Calculated properties

| Formula | Space group | Method | Unit cell volume [Å³] | Number of formula units Z |
|---|---|---|---|---|
| Pt3Pd2Ni3Si4 | Pm | MACE-MPA-0 (machine-learned potential) | 161.2 | 1 |